Computed values

According to r2SCAN+rVV10, Ba4SbOTe (Cmcm) has a magnitude of the O quadrupole coupling constant of 1.98 MHz, a highest pure quadrupole resonance frequency of oxygen of 0.593 MHz, a zz component of the Te electric-field-gradient tensor in its principal axis system of 3.58 ×10²¹ V/m² and an EFG asymmetry (Te) of 0.62.